## AuV4C2As (No. 187)
DFT (r2SCAN) results
ε2 at 3 eV excluding the intraband (Drude) term: 9.2
ε2 at 5 eV excluding the intraband (Drude) term: 14

## ZrNiZn4 (Pmma)
DFT (r2SCAN) results
ε2 at 0.5 eV excluding the intraband (Drude) term: 67
ε2 at 0.75 eV excluding the intraband (Drude) term: 28
ε2 at 1 eV excluding the intraband (Drude) term: 33
ε2 at 1.25 eV excluding the intraband (Drude) term: 28
ε2 at 1.5 eV excluding the intraband (Drude) term: 29
ε2 at 2 eV excluding the intraband (Drude) term: 18

## InMg2BaSi (No. 107)
DFT (r2SCAN) results
ε2 at 3 eV excluding the intraband (Drude) term: 13
ε2 at 5 eV excluding the intraband (Drude) term: 5.2

## Ga7Pt4Sr3 (No. 12)
DFT (r2SCAN) results
ε2 at 3 eV excluding the intraband (Drude) term: 8.9
ε2 at 5 eV excluding the intraband (Drude) term: 5.8

## Mg14LaCa (No. 187)
DFT (r2SCAN) results
ε2 at 3 eV excluding the intraband (Drude) term: 4.0
ε2 at 5 eV excluding the intraband (Drude) term: 1.8

## Zn2AgMg4 (No. 166)
DFT (r2SCAN) results
ε2 at 3 eV excluding the intraband (Drude) term: 8.3
ε2 at 5 eV excluding the intraband (Drude) term: 1.6

## AuPd4Ba2Sb3 (No. 115)
DFT (r2SCAN) results
ε2 at 0.5 eV excluding the intraband (Drude) term: 45
ε2 at 0.75 eV excluding the intraband (Drude) term: 33
ε2 at 1 eV excluding the intraband (Drude) term: 22
ε2 at 1.25 eV excluding the intraband (Drude) term: 14
ε2 at 1.5 eV excluding the intraband (Drude) term: 12
ε2 at 2 eV excluding the intraband (Drude) term: 10

## SnPdCoSc (No. 216)
DFT (r2SCAN) results
ε2 at 3 eV excluding the intraband (Drude) term: 11
ε2 at 5 eV excluding the intraband (Drude) term: 10

## RuMg2Sc3 (No. 65)
DFT (r2SCAN) results
ε2 at 0.5 eV excluding the intraband (Drude) term: 79
ε2 at 0.75 eV excluding the intraband (Drude) term: 52
ε2 at 1 eV excluding the intraband (Drude) term: 28
ε2 at 1.25 eV excluding the intraband (Drude) term: 20
ε2 at 1.5 eV excluding the intraband (Drude) term: 22
ε2 at 2 eV excluding the intraband (Drude) term: 21

## Sr2Au4Ga3Al (P-4m2)
DFT (r2SCAN) results
ε2 at 3 eV excluding the intraband (Drude) term: 6.2
ε2 at 5 eV excluding the intraband (Drude) term: 5.9

## Cu3Zr4As8 (No. 115)
DFT (r2SCAN) results
ε2 at 0.5 eV excluding the intraband (Drude) term: 31
ε2 at 0.75 eV excluding the intraband (Drude) term: 25
ε2 at 1 eV excluding the intraband (Drude) term: 27
ε2 at 1.25 eV excluding the intraband (Drude) term: 31
ε2 at 1.5 eV excluding the intraband (Drude) term: 28
ε2 at 2 eV excluding the intraband (Drude) term: 21

## V3Ru5 (Cmmm)
DFT (r2SCAN) results
ε2 at 3 eV excluding the intraband (Drude) term: 35
ε2 at 5 eV excluding the intraband (Drude) term: 9.9